* Ba3LaZr2Ti2N8 in C2/m: r2SCAN+rVV10 ΔR between polarizations at 1550 nm 62 points